formula, space group, method, remark, result
Ba12Au6Sn, Im-3, r²SCAN, -, volume of the conventional unit cell 1547 Å³; number of atoms in the cell 38
Nb2Mn3Pd, P63/mmc, HISS, doubtful: it relaxed to a cell whose proportions differ from the given one's by over 8%, volume of the conventional unit cell (12 atoms) 164.9 Å³